Simulation summary

We ran r²SCAN+rVV10 with HSE06 band edges on the Te self-interstitial in Zn3BeTe4 (#121) (remark: further charges may be stable) and found that its ε(+1/0) − Ev is 0.36 eV, its Ec − ε(+1/0) is 2.42 eV, its ε(0/-2) − Ev is 2.30 eV and its Ec − ε(0/-2) is 0.48 eV. We ran DFT-r2SCAN on Sr3RhAu (#14) and found that its formation energy is -0.43 eV per atom. We ran DFT-r2SCAN on CeIrH3 (#63) and found that its density of states at the Fermi energy is 0.21 per eV per atom. We ran DFT-r2SCAN on Zn4P6N12Se(110) (#217) (terminated by a half layer of P, with 2 N beneath) and found that its out-of-plane displacement of outer phosphorus atoms (positive away from the slab centre) is 0.07 Å. When p-type transport in MgZn3S4 (#215) is calculated with HSE06 with spin–orbit coupling, the absolute Seebeck coefficient S(T = 600 K) at doping level N = 1e+18 cm⁻³ is 702 μV/K, the absolute Seebeck coefficient S(T = 600 K) at doping level N = 1e+19 cm⁻³ is 504 μV/K, the absolute Seebeck coefficient S(T = 600 K) at doping level N = 1e+20 cm⁻³ is 310 μV/K and the absolute Seebeck coefficient S(T = 600 K) at doping level N = 1e+21 cm⁻³ is 137 μV/K. When Fe2O3(120) (#33) (terminated by O (out of Fe2O4), with a half layer of O, a half layer of Fe2O2, a half layer of Fe4O4, a half layer of Fe2O2, a half layer of O, Fe, Fe2O3 (out of Fe2O4) and O beneath) is calculated with r²SCAN+U, the out-of-plane displacement of outer oxygen atoms (positive away from the slab centre) is -0.08 Å. We ran r²SCAN with HSE06 band edges on interstitial H in ZnAs (#61) and found that its ε(+1/-1) − Ev is 0.59 eV and its Ec − ε(+1/-1) is 0.31 eV. When AgHg2GaS4 (I-42m) is calculated with DFT-r2SCAN, the max. phonon frequency is 350 cm⁻¹, the highest longitudinal-optic mode frequency at the Brillouin zone centre is 347 cm⁻¹, the average phonon frequency is 169 cm⁻¹, the Debye temperature ΘD based on the mean phonon frequency ⟨ω⟩ is 323 K, the largest gap in the phonon spectrum is 53 cm⁻¹ and the zero-point vibrational energy is 31.3 meV atom⁻¹. When a substitutional N impurity at the O site in CaSi(BO3)2 (#148) is calculated with r²SCAN with HSE06 band edges, the zero-phonon line energy E_ZPL for capture of an electron by the defect with charge 0 is 4.31 eV, the Franck-Condon shift dFC for capture of an electron by a center of charge 0 is 1.33 eV, the mean phonon energy ħω for electron capture at q = 0 is 104 meV, the HR factor S, lower limit (e⁻ capture, charge state 0) is 12.8, the classical electron capture barrier for charge state 0 is 1.66 eV and the emission maximum assuming radiative electron capture by a center of charge 0 is 2.98 eV. We ran DFT-PBEsol on neutral La on the Fe site in La2Ru3Fe (#166) (calculated in a cell of 24 atoms) and found that its density of states within about 0.4 eV of the Fermi energy is 1.160 states/eV per atom, its spin polarization near the Fermi level is -13.76 %, its total spin moment per cell is 6.811 Bohr magnetons and its maximum site-projected spin moment is 2.206 Bohr magnetons. We ran r²SCAN+rVV10 on K4SnSiSe6 (#1) and found that its dNN(Si–Se) is 2.23 Å, its dNN(Sn–Se) is 2.46 Å and its dNN(K–Se) is 3.23 Å. We ran GW (G0W0@r²SCAN) on In3AsSe3 (#8) and found that its theoretical direct band gap is 1.12 eV, its QP renormalization factor Z_VBM is 0.74, its quasi-particle pole strength at the conduction band bottom is 0.79, its theoretical energy gap including spin-orbit interaction is 1.11 eV and its theoretical min. direct gap (incl. SOC) is 1.11 eV. We ran DFT-r2SCAN on KLaSi(CN2)4 (#18) and found that its index of refraction for a-polarized light is 1.682, its refractive index for polarisation parallel to the b-axis is 1.939 and its refractive index for light polarized along the c axis is 1.599. When CuAu5Zn4 (#123) is calculated with DFT-r2SCAN, the reflectance at a wavelength of 450 nm is 62 %, the reflectance at a wavelength of 550 nm is 66 %, the reflectance at a wavelength of 633 nm is 81 % and the reflectance at a wavelength of 650 nm is 84 %. When MgGa2P2 (P63/mmc) is calculated with DFT-r2SCAN, the stiffness coefficient c11 is 155 GPa, the stiffness coefficient c12 is 42.3 GPa, the stiffness coefficient c13 is 35.3 GPa, the stiffness coefficient c33 is 154 GPa and the stiffness coefficient c44 is 38.8 GPa. We ran r²SCAN+U on Ba2MnO3 (C2/c) and found that its shear elastic modulus is 35.9 GPa, its E is 93.0 GPa, its Poisson's ratio is 0.29, its mass density is 5.86 g cm⁻³, its inverse volume compressibility is 71.6 GPa and its universal anisotropy factor AU is 0.48. When Li6CuO4 (#137) is calculated with DFT-HSE06, the magnitude of the largest Cu magnetic moment within atomic spheres is 0.73 Bohr magnetons. We ran r²SCAN+rVV10 on Fr2KH3 (#71) and found that its E_hull is 23 meV atom⁻¹, its mass density is 4.62 g cm⁻³ and its E_form (SOC) is -0.235 eV per atom. When InSe (I4/mmm) is calculated with HSE06 with spin–orbit coupling, the thermopower S (undoped, a direction, 300 K) is 275 μV/K, the thermopower S (undoped, a direction, 600 K) is 173 μV/K, the thermopower S (undoped, a direction, 900 K) is 129 μV/K, the undoped c-axis Seebeck coefficient at 300 K is -314 μV/K, the undoped c-axis Seebeck coefficient at 600 K is -243 μV/K and the undoped c-axis Seebeck coefficient at 900 K is -214 μV/K. We ran MACE-MPA-0 (machine-learned potential) on Ag7Sn (#225) (remark: without LO-TO splitting) and found that its highest optical phonon frequency at Γ is 136 cm⁻¹. We ran DFT-r2SCAN on K3PtIn3O8 (R-3m) and found that its theoretical direct band gap is 2.69 eV and its theoretical energy gap including spin-orbit interaction is 2.37 eV. When Si23.9Ca10.8La2.6O62.6 glass is calculated with r²SCAN+rVV10 (remark: a learned potential made the glass), the ρ is 2.949 g cm⁻³, the E is 72.841 GPa, the mean cation coordination number is 4.824, the bond length (mean) is 1.996 Å and the formation energy per atom is -3.168 eV per atom. When CaHfPb2O6 (#216) is calculated with OFR2 (remark: doubtful), the directional harmonic mean hole mass ⟨1/mh*⟩⁻¹ is 1.484 m0. When N vacancy in SrSiN2 (P21/c) (site 4e at 0.29 0.09 0.92) is calculated with r²SCAN with HSE06 band edges, the full width at half maximum of the emission band at 300 K for hole capture at charge 0 is 0.66 eV. We ran r²SCAN shifted to the HSE06 gap on CuGa2AsSe2 (Cmc21) and found that its RI (long-wavelength limit) is 3.29, its electronic part of the relative permittivity (εel) is 10.8, its index of refraction at 589 nm is 3.60, its optical birefringence (λ → ∞) is 0.282, its birefringence at 589 nm is 0.205 and its absorption threshold for vertical transitions at α = 1 μm⁻¹ is 0.91 eV. We ran DFT-r2SCAN on Cu4MnSi2S7 (#5) and found that its rms displacement of Si along the a axis at 298 K is 0.083 Å, its b-axis RMS displacement of Si at 298 K is 0.085 Å, its rms displacement of Si along c at 298 K is 0.083 Å, its rms displacement of S along the a axis at 298 K is 0.091 Å, its b-axis RMS displacement of S at 298 K is 0.092 Å and its rms displacement of S along c at 298 K is 0.093 Å. When InAlAs2 (R3m) is calculated with r²SCAN+rVV10, the energy separation ΔE to the next valence band is 0.00 eV. When MgGeTeO6 (P-31c) (at 300 K) is calculated with DFT-r2SCAN, the lattice thermal conductivity (kL) is 12 W m⁻¹ K⁻¹, the isotopically pure lattice thermal conductivity is 12 W m⁻¹ K⁻¹, the lattice thermal conductivity κL for 100 nm grains is 7.7 W m⁻¹ K⁻¹, the phonon thermal diffusivity is 4.4 mm²/s, the CV per unit volume is 2.69 MJ/(m³ K) and the anharmonic phonon line width in % of frequency (heat-capacity-weighted average) is 1.2. When Ca3ScIn12 (#123) is calculated with DFT-r2SCAN, the N_3d(EF) of Ca in states/(eV·Ca atom) is 0.34, the N_3d(EF) of Sc in states/(eV·Sc atom) is 0.77, the N_5s(EF) of In in states/(eV·In atom) is 0.10 and the N_5p(EF) of In in states/(eV·In atom) is 0.28. When Hf3CdC2 (#194) is calculated with DFT-r2SCAN, the average volume per atom is 15.8 Å3/atom. We ran DFT-r2SCAN on Mg2RhPd2Zn5 (#127) and found that its plasma energy ħω_p is 4.77 eV, its Fermi velocity vF (rms) is 6.51 ×10⁵ m/s, its figure of merit ρ0λ is 14.9 ×10⁻¹⁶ Ω m², its minimum plasma frequency is 4.17 eV, its plasma frequency along the direction where it is highest is 5.80 eV and its resistivity scaling figure of merit ρλ for the best axis is 11.1 ×10⁻¹⁶ Ω m². When Rb3LuP2S8 (P21) is calculated with r²SCAN+rVV10, the E_hull is 0.0 meV atom⁻¹, the E_coh is 4.01 eV per atom and the mass density is 3.44 g cm⁻³.